## Cu2MgSiS4 [Pmn21]
r²SCAN results
mass-specific heat capacity at 300 K: 0.571 J/g·K

## CaMnSi2O6 [C2/c]
r2SCAN+U results
mass-specific heat capacity at 300 K: 0.699 J/g·K

## CuIn2AsTe2 [I-4m2]
r2SCAN+rVV10 results
mass-specific heat capacity at 300 K: 0.233 J/g·K

## Sr5V3O13 [P63/m]
r²SCAN results
mass-specific heat capacity at 300 K: 0.518 J/g·K

## rhombohedral Ca3SiO5
r²SCAN results
mass-specific heat capacity at 300 K: 0.747 J/g·K